Simulation summary

Crystal; Symmetry; Theory; Result; measured
CoNiAs6; C2/m; r2SCAN; "energy above the convex hull 22 meV/atom; cohesive energy of the solid 3.55 eV atom⁻¹; DOS(EF) 0.42 per eV per atom; Sommerfeld parameter γ from the bare DOS at EF 7.84 mJ/(mol K²); ρ 6.67 g cm⁻³"; -
UGeSe; I4/mmm; r2SCAN; "energy above the convex hull 9 meV/atom; cohesive energy of the solid 5.03 eV atom⁻¹; DOS(EF) 0.87 per eV per atom; Sommerfeld parameter γ from the bare DOS at EF 6.15 mJ/(mol K²); ρ 9.54 g cm⁻³; formation energy with SOC -1.076 eV atom⁻¹"; UGeSe (tetragonal, P4/nmm): density 9.86 g/cm³ (calculated from X-ray lattice parameters)
Pd2Te3; R-3m; r2SCAN+rVV10; "energy above the convex hull 21 meV/atom; cohesive energy of the solid 3.62 eV atom⁻¹; DOS(EF) 0.35 per eV per atom; Sommerfeld parameter γ from the bare DOS at EF 4.15 mJ/(mol K²); ρ 8.39 g cm⁻³; formation energy with SOC -0.331 eV atom⁻¹"; -
CaRhAs2; Pnma; r2SCAN; "energy above the convex hull 52 meV/atom; cohesive energy of the solid 4.20 eV atom⁻¹; DOS(EF) 0.45 per eV per atom; Sommerfeld parameter γ from the bare DOS at EF 4.24 mJ/(mol K²); ρ 6.00 g cm⁻³"; -
Y2IrGeSi; C2/m; r2SCAN; "energy above the convex hull 25 meV/atom; cohesive energy of the solid 5.85 eV atom⁻¹; DOS(EF) 0.40 per eV per atom; Sommerfeld parameter γ from the bare DOS at EF 4.70 mJ/(mol K²); ρ 7.82 g cm⁻³; formation energy with SOC -1.064 eV atom⁻¹"; -
La2Pt3SnSi4; P-4m2; r2SCAN; "energy above the convex hull 52 meV/atom; cohesive energy of the solid 5.67 eV atom⁻¹; DOS(EF) 0.25 per eV per atom; Sommerfeld parameter γ from the bare DOS at EF 6.0 mJ/(mol K²); ρ 9.49 g cm⁻³; formation energy with SOC -0.978 eV atom⁻¹"; -
Ru3Rh; P-6m2; r2SCAN; "energy above the convex hull 2 meV/atom; cohesive energy of the solid 6.09 eV atom⁻¹; DOS(EF) 0.79 per eV per atom; Sommerfeld parameter γ from the bare DOS at EF 7.48 mJ/(mol K²); ρ 12.44 g cm⁻³"; -
LiLa2Rh4P3; P-4m2; r2SCAN; "energy above the convex hull 6 meV/atom; cohesive energy of the solid 5.30 eV atom⁻¹; DOS(EF) 0.33 per eV per atom; Sommerfeld parameter γ from the bare DOS at EF 7.9 mJ/(mol K²); ρ 7.84 g cm⁻³"; -